DFT results

LDA gives ZnAl₂S₄ in P-42m a cell volume of 136.2 Å³, a number of atoms in the cell of 7 and a volume per atom of 19.46 Å³.
r²SCAN-L gives InGe in P4/mmm a conventional cell volume of 45.53 Å³ and a number of formula units Z of 1.
r²SCAN+U gives NiMn₂TiO₆ in R-3 a unit-cell volume (hexagonal axes, Z = 6) of 610.8 Å³ and a volume per atom of 10.18 Å³.
HSE06 gives MgHgSe₂ in Cm a unit cell volume of 445.2 Å³ and a number of formula units Z of 4.
r2SCAN predicts that K₂CS₃·2H₂O in P1 has a unit cell volume of 207.5 Å³, a number of formula units Z of 1 and a volume per atom of 17.29 Å³.
PBEsol gives TiMnRhGe in F-43m a unit cell volume (16 atoms) of 206.5 Å³.
LDA gives Se in C2/m a unit cell volume of 128.9 Å³ and a number of atoms in the cell of 6.
PET-OMAD-S (machine-learned potential) predicts that B₄Sb₃P in P-43m has a unit-cell volume of 128.0 Å³ and a number of atoms in the cell of 8.
vdW-DF3-opt2 gives rock-salt ZrN in Fm-3m a unit cell volume of 95.68 Å³ and a number of atoms in the cell of 8.
r2SCAN gives Cu₂In₂HfSnO₈ in Imm2 a conventional cell volume (Z = 2) of 359.6 Å³ and a volume per atom of 12.84 Å³.
PBEsol predicts that Ru₉Al in P-6m2 has a unit-cell volume of 133.7 Å³ and a number of formula units Z of 1.
PBE predicts that wurtzite InP has a volume of the conventional unit cell of 105.5 Å³ and a number of atoms in the cell of 4.